First-principles data

According to r²SCAN+rVV10, BaP2 (space group C2/c, monoclinic) has a cell volume V of 333.5 Å³ and a number of atoms in the cell of 12.

At the r²SCAN+rVV10 level, titanium(III) oxyfluoride (space group Cmmm, orthorhombic) shows a conventional cell volume (Z = 4) of 137.2 Å³ and a volume per atom of 11.43 Å³.

According to GGA-PBEsol, Mo4IrRh3 (space group I4/mmm, tetragonal) has a unit cell volume (16 atoms) of 229.2 Å³.

According to SevenNet-l3i5 (machine-learned potential), LiRb2TeF (space group P4/mmm, tetragonal) has a unit cell volume (5 atoms) of 148.4 Å³ and a volume per atom of 29.69 Å³.

According to GGA-PBEsol, Au3Ag6Sn2Bi (space group P3m1, trigonal) has a volume of the conventional unit cell (Z = 1) of 228.9 Å³.

At the r2SCAN meta-GGA level, ScHfB (space group P-3m1, trigonal) shows a unit cell volume (6 atoms) of 101.7 Å³.

According to GGA-PBE, In6SbAs2P3 (space group P31m, trigonal) has a unit cell volume (Z = 1) of 348.5 Å³.

According to DFT-LDA, ReMoP2 (space group P6_3/mmc, hexagonal) has a conventional cell volume of 111.4 Å³ and a number of atoms in the cell of 8.

At the r²SCAN+D3(BJ)-ATM+SOC level, Nb2VC2 (space group C2/m, monoclinic) shows a unit-cell volume of 242.4 Å³, a number of formula units Z of 4 and a volume per atom of 12.12 Å³.

At the r2SCAN meta-GGA level, CaAgBi (space group P6_3mc, hexagonal) shows a unit cell volume (Z = 2) of 159.6 Å³.

At the DFT-LDA level, half-Heusler TiPdSn (space group F-43m, cubic) shows a volume of the conventional unit cell (Z = 4) of 223.7 Å³.

According to r2SCAN meta-GGA, CoTi15S32 (space group R3m, rhombohedral) has a conventional cell volume (hexagonal axes) of 2798 Å³ and a number of formula units Z of 3.

At the HSE06 hybrid DFT level, V3Mo2 (space group R-3m, rhombohedral) shows a volume of the conventional unit cell (hexagonal axes, Z = 3) of 208.7 Å³.

At the PET-OMAD-S (machine-learned potential) level, BiNbAs2I2 (space group Imm2, orthorhombic) shows a unit cell volume (Z = 4) of 743.3 Å³.

According to GGA-PBEsol, lead metavanadate (space group P-31m, trigonal) has a conventional cell volume (Z = 1) of 112.2 Å³ and a volume per atom of 12.47 Å³.

At the GGA-PBE level, Si2GeSb4 (space group P2_1/m, monoclinic) shows a unit cell volume (14 atoms) of 463.1 Å³.